First-principles data

Formula & Symmetry & Method & Site-projected magnetic moment of Ru [μ_B] \\
\hline
Sc₁₂RuAl₃ & #123 & r2SCAN meta-GGA & 0.17 \\